Task: estimate the DFT (r2SCAN) result for Y2Ru3Ni (space group R-3m).
Answer: unit-cell volume (hexagonal axes) 306.6 Å³ and number of formula units Z 3

Q: What does DFT-PBEsol give for Pt4Se3S (space group I-42m)?
A: The unit-cell volume is 328.2 Å³, the number of atoms in the cell is 16 and the volume per atom is 20.51 Å³.

Task: estimate the DFT-PBEsol result for FeCoNi2 (space group Pmmm).
Answer: unit-cell volume 42.35 Å³ and number of atoms in the cell 4

Task: estimate the DFT (r2SCAN) result for Ni6IrZn2 (space group C2/m).
Answer: cell volume (18 atoms) 209.7 Å³

Q: What does HSEsol give for CsAcPo2 (space group R3m)?
A: The unit cell volume (hexagonal axes, 12 atoms) is 570.1 Å³.

Task: estimate the optB88-vdW result for zirconium silicon telluride (space group P4/nmm).
Answer: volume of the conventional unit cell 135.9 Å³ and number of atoms in the cell 6

Q: What does r²SCAN+rVV10 give for 1T-HfSe2 (space group P-3m1)?
A: The unit-cell volume (3 atoms) is 75.66 Å³.

Q: What does SevenNet-l3i5 (machine-learned potential) give for lutetium pyrosilicate (space group P21/c)?
A: The unit cell volume is 276.7 Å³ and the number of formula units Z is 2.

Task: estimate the DFT (r2SCAN) result for Mg2TiNi2 (space group I4/mmm).
Answer: cell volume V (Z = 2) 155.2 Å³

Task: estimate the DFT-PBEsol result for NbMo5Pt2 (space group P-4m2).
Answer: volume of the conventional unit cell 123.8 Å³, number of formula units Z 1 and volume per atom 15.48 Å³

Q: What does PET-OMat-S (machine-learned potential) give for Al2Ga2P3As (space group Cm)?
A: The volume of the unit cell is 344.4 Å³ and the number of formula units Z is 2.

Task: estimate the PET-OMat-S (machine-learned potential) result for Rb2LiTeH (space group P4/mmm).
Answer: unit-cell volume (5 atoms) 153.5 Å³

Q: What does DFT (r2SCAN) give for La7Y (space group P-6m2)?
A: The cell volume is 304.0 Å³, the number of atoms in the cell is 8 and the volume per atom is 38.00 Å³.

Task: estimate the rVV10 result for Si2H2Cl4 (space group P21/c).
Answer: cell volume V 356.8 Å³, number of atoms in the cell 16 and volume per atom 22.30 Å³

Task: estimate the DFT (r2SCAN) result for TaMoB2 (space group Amm2).
Answer: unit cell volume 86.00 Å³, number of formula units Z 2 and volume per atom 10.75 Å³

Q: What does DFT (r2SCAN) give for AgCu3V4O12 (space group Im-3)?
A: The volume of the conventional unit cell (40 atoms) is 381.2 Å³.

Task: estimate the DFT-PBEsol result for SnGeO4 (space group Cmmm).
Answer: volume of the unit cell 129.5 Å³, number of formula units Z 2 and volume per atom 10.79 Å³

Task: estimate the rVV10 result for Mo4Se3 (space group R-3m).
Answer: conventional cell volume (hexagonal axes) 386.6 Å³ and number of formula units Z 3

Q: What does DFT-PBEsol give for Zr3As (space group Pm-3n)?
A: The unit cell volume (8 atoms) is 156.7 Å³ and the volume per atom is 19.59 Å³.

Q: What does PBEsol+U give for MgZn2CdS2Se2 (space group Pm)?
A: The volume of the conventional unit cell (8 atoms) is 181.7 Å³.

Q: What does DFT (r2SCAN) give for Zn3Mn (space group Pm-3m) (remark: not the ground state; doubtful)?
A: The unit-cell volume is 55.43 Å³ and the number of atoms in the cell is 4.

Task: estimate the DFT-PBEsol result for Ti5Ge (space group Cmmm).
Answer: conventional cell volume 191.1 Å³ and number of formula units Z 2

Task: estimate the PET-OMAD-S (machine-learned potential) result for zinc-blende ZnSe.
Answer: unit-cell volume (8 atoms) 179.0 Å³ and volume per atom 22.37 Å³

Q: What does PET-MAD-S 1.6 (machine-learned potential) give for LiNbO3-type zinc metagermanate (space group R3c)?
A: The unit cell volume (hexagonal axes) is 284.8 Å³, the number of formula units Z is 6 and the volume per atom is 9.493 Å³.